* AuSb2As (Cm, No. 8): HSE06 theoretical band gap with spin-orbit coupling 0.00 eV
* Mn3AcRa4O12 (R-3m, No. 166): r²SCAN+U mean Bader charge (Ra) 1.64 e, mean Bader charge (Mn) 1.97 e, mean Bader charge (Ac) 2.24 e, mean Bader charge (O) -1.23 e
* Y2In3Sn3 (Pmmm): r2SCAN absorption of a small sphere in water (400 to 700 nm) 12 μm²/μm³, absorption of a small sphere in water (700 to 1350 nm) 3.1 μm²/μm³
* Mn2ErGe2 (I4/mmm, No. 139): r2SCAN (remark: metallic, and in good metals electrons carry most of the heat) bulk over shear modulus 1.77, longitudinal sound speed 4.39 km/s, transverse sound speed 2.49 km/s, mean sound speed 2.77 km/s, Debye temperature 316 K, minimum lattice thermal conductivity 0.77 W/(m K)
* NiUB4 (I4/mmm, No. 139): r2SCAN electrons per atom (filled shells, B 2p) 2.4, band centre from the Fermi level (filled shells, B 2p) -4.86 eV
* ZrP2O6F2 (P-3m1, No. 164): r²SCAN+rVV10 electron mass (in the ab plane) 0.84 m_e, electron mass (along c) 11 m_e
* CuHf2Ge2 (001) (C2/m, No. 12): r2SCAN surface energy 1.54 J/m²
* CdPmCsSe3 (Cmcm, No. 63): r²SCAN+rVV10 (remark: 4f levels left out) energy above hull 0.0 meV/atom, density 5.41 g/cm³
* ZnMnSr2O2SeS (P3m1, No. 156), superlattice with 1/1 periodicity: r2SCAN net moment 0.62 μB per atom
* In2Sc2N (R-3m, No. 166): optPBE-vdW volume 19.4 Å³ per atom
* UEu3O6 (R-3, No. 148): r2SCAN states at Fermi level with spin-orbit coupling 1.25 per eV per atom
* Co3Cr (Pm-3m, No. 221): MACE-MPA-0 (machine-learned potential) bulk modulus 198 GPa